Computed values

AM05 predicts that Al1 Ga1 Mg1 S2 Se1 Te1 (P1) has a cell volume V (7 atoms) of 179.9 Å³. r²SCANh predicts that Al4 Ba1 S7 (Cmm2) has a cell volume V of 538.8 Å³ and a number of atoms in the cell of 24. PET-OMat-S (machine-learned potential) gives Lu6 O12 Ta1 (R-3) a cell volume V (hexagonal axes, 57 atoms) of 732.1 Å³ and a volume per atom of 12.84 Å³. r2SCAN predicts that Ca2 Ge3 Y3 (P63/mcm) has a cell volume V (Z = 2) of 413.6 Å³. r2SCAN predicts that AgTiNbO5 (P-1) has a cell volume V (16 atoms) of 218.1 Å³ and a volume per atom of 13.63 Å³. LDA predicts that Na2SnSTe2 (P3m1) has a cell volume V of 155.3 Å³ and a number of formula units Z of 1. LDA predicts that L12 Ni3Ge has a cell volume V of 42.37 Å³ and a number of formula units Z of 1. optB88-vdW predicts that Al6 As6 Ga1 Sb1 (R3m) has a cell volume V (hexagonal axes, 42 atoms) of 1031 Å³ and a volume per atom of 24.56 Å³. r2SCAN gives Al2 Ge3 N4 (Pca21) a cell volume V (36 atoms) of 478.4 Å³. r2SCAN gives B3 N6 Na1 Sr4 (Im-3m) a cell volume V (28 atoms) of 427.9 Å³. r²SCAN+rVV10 predicts that F2 I2 Ru1 (Cmmm) (remark: not the ground state; doubtful: it relaxed to a cell whose proportions differ from the given one's by over 8%) has a cell volume V of 234.1 Å³, a number of formula units Z of 2 and a volume per atom of 23.41 Å³. r2SCAN gives F5 Li1 Na1 Rh1 (C2/c) a cell volume V of 394.2 Å³ and a number of formula units Z of 4. PBEsol gives Rh3 Te8 (P2/m) a cell volume V (Z = 1) of 273.4 Å³ and a volume per atom of 24.85 Å³. PET-OMat-S (machine-learned potential) predicts that Sc2Ni2SnTe (R3m) has a cell volume V (hexagonal axes, 18 atoms) of 345.9 Å³ and a volume per atom of 19.22 Å³. PBEsol gives rock-salt MgO a cell volume V (8 atoms) of 74.61 Å³. r2SCAN gives Au2 Cs2 K2 O1 (I4/mmm) a cell volume V (14 atoms) of 501.1 Å³. r2SCAN predicts that LaSeS (Immm) has a cell volume V of 335.3 Å³ and a number of atoms in the cell of 12. r²SCAN+rVV10 predicts that As4 S3 Se3 (P21/m) has a cell volume V (20 atoms) of 471.2 Å³. PBEsol predicts that Cu1 Mg1 Ni1 Y1 (F-43m) has a cell volume V of 271.7 Å³ and a number of formula units Z of 4. SevenNet-l3i5 (machine-learned potential) gives Hg1 S2 Zn1 (Pmn21) a cell volume V of 187.1 Å³, a number of atoms in the cell of 8 and a volume per atom of 23.39 Å³. r2SCAN predicts that Hg1 K2 Sr2 (I4/mmm) has a cell volume V of 504.4 Å³ and a number of formula units Z of 2. r2SCAN predicts that K2 Se3 Sn1 (P21/c) has a cell volume V (Z = 4) of 850.3 Å³. r²SCAN-L gives Ti2GaN MAX phase a cell volume V (8 atoms) of 103.5 Å³. PBEsol gives CdAlPS (R3m) a cell volume V (hexagonal axes) of 265.9 Å³, a number of atoms in the cell of 12 and a volume per atom of 22.16 Å³. r²SCAN-L gives Cu2 Pt1 Sc1 (P4/mmm) a cell volume V (Z = 1) of 59.74 Å³. r²SCAN+rVV10 gives Mo6 S8 Sc1 (R-3) a cell volume V (hexagonal axes, Z = 3) of 786.6 Å³ and a volume per atom of 17.48 Å³. SevenNet-l3i5 (machine-learned potential) gives Ir3 Pd1 Yb2 (R-3m) a cell volume V (hexagonal axes, Z = 3) of 325.0 Å³ and a volume per atom of 18.05 Å³. r2SCAN gives Fe2 Pa3 (R-3) a cell volume V (hexagonal axes, 45 atoms) of 851.9 Å³. OFR2 predicts that CdI2-type ZrSe2 has a cell volume V (3 atoms) of 76.50 Å³. HSE06 predicts that Cd2 Mg1 S1 Se2 (Cmc21) has a cell volume V (Z = 4) of 643.2 Å³. r²SCAN+D3(BJ) gives Br2 Cl1 Zr1 (Amm2) a cell volume V of 474.9 Å³ and a number of formula units Z of 4. r2SCAN predicts that Al1 V2 (I4/mmm) has a cell volume V of 84.12 Å³ and a number of atoms in the cell of 6.